DFT (r2SCAN) run on intermetallic MgCrPt6 (space group P4/mmm) finished: mean Mg Bader volume = 4.9 Å³, mean Cr Bader volume = 9.4 Å³, mean Pt Bader volume = 17.6 Å³
DFT (r2SCAN) run on Hf3Ti3CoAs2 (hafnium titanium cobalt arsenide) (space group P-62m) finished: density of states at the Fermi level = 0.76 per eV per atom
DFT (r2SCAN) run on La6Mg5Ag (space group Cmmm) finished: electric field gradient (EFG) Vzz at silver nuclei = 1.67 ×10²¹ V/m², ηQ(Ag) = 0.06
DFT (r2SCAN) run on intermetallic Ca2YAu3 (space group Cmmm), (110)-oriented surface, Au termination above Ca, Au and Y and, on the other side, Ca termination above Au and Y finished: avg. surface energy γs = 0.97 J/m2, average of the principal surface stresses (mean of both faces, tension positive) = 0.3 N/m
DFT (r2SCAN) run on Hf2TlC MAX phase finished: G = 93.1 GPa, elastic modulus = 228 GPa, lateral contraction ratio ν = 0.22, ρ_calc = 13.4 g cm⁻³, bulk modulus B = 138 GPa, universal anisotropy = 0.16; vs experiment: density = 13.65 g/cm³ (M2AX (211 MAX phase), theoretical density from lattice parameters)
MACE-MPA-0 (machine-learned potential) run on In4AsSb3 (space group R3m) finished: lowest optical-branch frequency at the BZ center (negative for an imaginary mode) = 28.82 1/cm
DFT (r2SCAN) run on K2TlF5 (potassium thallium fluoride) (space group Pnma) finished: cell volume per atom = 15.7 A^3/atom
DFT (r2SCAN) run on Bi2CuTiO6 (space group P21/c) finished: elastic tensor component C44 = 63.2 GPa, elastic tensor component C55 = 44.8 GPa, elastic tensor component C66 = 62.5 GPa, elastic tensor component C15 = -11.5 GPa, elastic tensor component C25 = -7.1 GPa, elastic tensor component C35 = -0.5 GPa
HSEsol run on HgF2 (mercuric fluoride) (space group Fm-3m) finished: calculated Eg = 2.76 eV
DFT (r2SCAN) run on CaAg2V4O12 (calcium silver vanadium oxide) (space group P4/nbm) finished: n-type DOS effective mass = 7.7 m₀, effective density of states for electrons at T = 300 K = 5.3e+20 per cm³, energy distance from the lowest conduction band to the next = 0.00 eV, hole eff. mass = 5.3 m₀, DOS effective mass m*_DOS (holes) = 4.0 m₀, effective valence band density of states (300 K) = 2e+20 per cm³
DFT (PBEsol) run on RbCdYBr5Cl (space group P1), -1% uniaxial deformation along [001] finished: static relative permittivity = 7.4
r2SCAN+rVV10 run on copper (001) deposited on lanthanum indate (001) (orthorhombic perovskite structure) (remark: this method failed a lab check: a work of adhesion's change between two substrates) finished: work of separation = 1.53 J/m2, work of adhesion (lesser of the work of separation and twice the metal surface energy) = 1.53 J/m2, contact angle θ = 104 degrees